Simulation summary

| crystal | symmetry | case | lab value | theory | remark | result |
|---|---|---|---|---|---|---|
| Co3Zn | R-3m | (11-20) surface, 3.8 Å film | - | HSE | - | computed band gap 0.0 eV |
| KNa<sub>2</sub>Pu<sub>2</sub>O<sub>7</sub> | Cmcm, no. 63 | - | - | HSE | - | computed band gap 2.2 eV |
| Bi<sub>2</sub>MgSe<sub>4</sub> | R-3m, no. 166 | - | - | r²SCAN + spin-orbit coupling | The undoped crystal's own electrons and holes change the coefficient by 10 μV/K or more up to 10¹⁸ per cm³ at 600 K and up to 10¹⁹ at 900 K, and the second set's often at heavier doping and lower temperature too. Those values, of which some even have their sign reversed, hang on the gap, and on giving electrons and holes the same relaxation time. r2SCAN usually makes a gap too narrow. HSE06 gives these bands a gap of 0.51 eV | undoped Seebeck coefficient (300 K) -264 μV/K; undoped Seebeck coefficient (600 K) -155 μV/K; undoped Seebeck coefficient (900 K) -111 μV/K |
| RbYS<sub>2</sub> (10-14) [R-3m]/aluminum fluoride (11-20) [R-3c] junction | - | - | - | r²SCAN+rVV10 | - | work of separation 0.58 J/m²; shortest distance across 2.31 Å; interface dipole -1.84 eV |
| W<sub>7</sub>Se<sub>6</sub>S<sub>8</sub> | P-62c, no. 190 | - | - | r²SCAN+rVV10 with the gap of HSE06, with independent particles | - | highest principal refractive index at 1550 nm 3.52 |
| Tm2Pd2In | P4/mbm | - | - | r²SCAN | - | permittivity at 633 nm (ε1) -3.9; permittivity at 633 nm (ε2) 13 |
| Sr<sub>2</sub>Ir<sub>3</sub>CuGa<sub>4</sub> | P-4m2, no. 115 | - | - | r²SCAN | - | interband ε2 (0.5 eV) 65; interband ε2 (0.75 eV) 55; interband ε2 (1 eV) 44; interband ε2 (1.25 eV) 28; interband ε2 (1.5 eV) 24; interband ε2 (2 eV) 17 |
| Cd2Hg2SeTe3 | Cm | - | - | PET-OMat-S (machine-learned potential) | - | volume 35 Å³/atom |
| SrRh<sub>6</sub>SiP<sub>3</sub> | P-6m2, no. 187 | - | - | r²SCAN | - | shear modulus 70.8 GPa; Young's modulus 190 GPa; Poisson ratio 0.34; density 8.62 g/cm³; hydrostatic bulk modulus 204 GPa; universal anisotropy index 0.58 |
| Sc2Mn5 | I4/mmm | - | - | r²SCAN | - | volume 17 Å³/atom |
| Ag2CdSiSe3S | Cm | Se vacancy, site 2a at 0.67 0 0.24 | - | r²SCAN+rVV10 with HSE06 band edges | - | transition level above valence band (+2/0) 0.20 eV; transition level below conduction band (+2/0) 1.32 eV; transition level above valence band (0/-1) 1.15 eV; transition level below conduction band (0/-1) 0.37 eV; transition level above valence band (-1/-2) 1.45 eV; transition level below conduction band (-1/-2) 0.06 eV |
| ordered Hf<sub>0.5</sub>Zr<sub>0.5</sub>RuH<sub>3</sub> | Fm-3m, no. 225 | (211) facet | - | r²SCAN | perhaps lowered by a distortion | surface energy 0.1 J/m2 |
| MoP3O9 | Cc | - | - | r²SCAN+U | - | Curie Weiss temperature 0.81 K |
| Zr2AgAuIn4 | Amm2 | - | - | r²SCAN | - | formation energy -0.3 eV/atom |
| LaCo<sub>2</sub>Sb<sub>2</sub> | P4/nmm, no. 129 | - | - | r²SCAN | - | net spin moment (with spin-orbit coupling) 0.94 μB per formula unit |
| K<sub>4</sub>Cu<sub>3</sub>F<sub>10</sub> | I4/mmm, no. 139 | - | - | r²SCAN+U | - | volume 14 Å³/atom |
| Mg<sub>3</sub>SiO<sub>4</sub>F<sub>2</sub> | Pnma, no. 62 | - | - | r²SCAN | without LO-TO splitting | highest zone-center phonon 991 cm-1 |
| Ga<sub>6</sub>Te<sub>3</sub>SeS<sub>2</sub> | Cm, no. 8 | aluminum-for-gallium substitution (AlGa) (site 4 of 6), 1 of 18 replaced | - | r²SCAN+SOC | - | computed widest gap near the Fermi level 1.448 eV; computed gap between filled and empty levels 1.448 eV |
| 2-MnP<sub>4</sub> | - | under biaxial strain of +1% in the (010) plane | unstrained MnP4 (monoclinic 8-layer (8L), C2/c): band gap 0.28 eV (single crystal, thermal gap, twice the resistivity activation energy, resistivity vs temperature) | DD-RSH-CAM | - | computed smallest direct gap 2.116 eV |
| C<sub>16</sub>H<sub>30</sub>Si<sub>2</sub> | P-1, no. 2 | at 0.5 GPa | - | r²SCAN+D3(BJ) | - | computed smallest direct gap 3.994 eV |
| LaZnSi | Imma | - | - | r²SCAN+rVV10 | - | density of states within about 0.2 eV of the Fermi level 0.469 states/eV per atom |
| LaCo<sub>2</sub>Al<sub>9</sub> | P6/mmm, no. 191 | - | - | r²SCAN | - | electrons per atom (filled shells, Al 3p) 2.2; band centre from the Fermi level (filled shells, Al 3p) -4.09 eV |
| pyrite-type PtAs<sub>2</sub> | - | arsenic-site vacancy (VAs) | - | r²SCAN with HSE06 band edges | further charges may be stable | zero phonon line (hole capture at charge -1) 0.46 eV; relaxation energy (hole capture at charge -1) 0.03 eV; emission peak if radiative (hole capture at charge -1) 0.43 eV; emission width at 300 K (hole capture at charge -1) 0.10 eV |
| SnGe<sub>4</sub>Si | Pm, no. 6 | neutral silicon-on-germanium antisite defect (SiGe) (site 2 of 8), 24-atom supercell | - | LDA | - | density of states within about 0.4 eV of the Fermi level 0.078 states/eV per atom |
| Ag<sub>8</sub>Sn<sub>3</sub>WTe<sub>4</sub>S<sub>8</sub> | Cm, no. 8 | - | - | r²SCAN+rVV10 | - | magnetic moment 0.0 μB/atom |
| niobium (110) [Im-3m]/silicon diselenide (010) [Ibam] junction | - | - | - | r²SCAN+rVV10 | this method failed a lab check: work of separation | work of separation 2.58 J/m² |
| MgGeF6 | R-3 | - | - | r²SCAN | - | nearest neighbours (Ge–F) 1.80 Å; nearest neighbours (Mg–F) 1.98 Å |
| Zr<sub>2</sub>IrPd | Amm2, no. 38 | - | - | r²SCAN | - | states at the Fermi level per eV per atom of its element (Zr 4d) 1.06; states at the Fermi level per eV per atom of its element (Ir 5d) 0.37; states at the Fermi level per eV per atom of its element (Pd 4d) 0.14 |
| Zr<sub>2</sub>Fe<sub>3</sub>Ni | R-3m, no. 166 | - | - | r²SCAN | - | bulk modulus 143 GPa |
| Tl2USnSe4 | P2/m | - | - | r²SCAN+rVV10 | - | effective density of valence states at 300 K 6.6e+18 per cm³; distance to the next valence band of its spin 0.06 eV; distance to the valence top of the other spin 0.09 eV |
| Cu<sub>2</sub>VO<sub>3</sub>(PO<sub>4</sub>) | Cm, no. 8 | - | - | r²SCAN+U | - | magnetic moment 0.0 μB/atom |
| copper (111) on calcium titanate (001) (orthorhombic perovskite type) | - | - | - | r²SCAN+rVV10 | - | spacing 1.98 Å |